First-principles data

When HfZrCSb [P-3m1] is calculated with r2SCAN, the band centre from the Fermi level (filled shells, Sb 5s) is -9.95 eV, the electrons per atom (filled shells, Sb 5p) is 3.5 and the band centre from the Fermi level (filled shells, Sb 5p) is -3.44 eV. We ran r2SCAN+rVV10 on ordered LaSb$_{0.25}$As$_{0.5}$P$_{0.25}$ [P2/m] and found that its band centre from the Fermi level (filled shells, P 3p) is -1.61 eV. We ran r2SCAN+rVV10 on La6CSe5 [C2/m] and found that its band centre from the Fermi level (filled shells, Se 4p) is -4.22 eV. When La$_6$BiP$_2$Se$_3$ [C2/m] is calculated with r2SCAN+rVV10, the band centre from the Fermi level (filled shells, Bi 6p) is -2.20 eV, the electrons per atom (filled shells, P 3p) is 3.8, the band centre from the Fermi level (filled shells, P 3p) is -2.66 eV, the electrons per atom (filled shells, Se 4p) is 4.5 and the band centre from the Fermi level (filled shells, Se 4p) is -4.16 eV.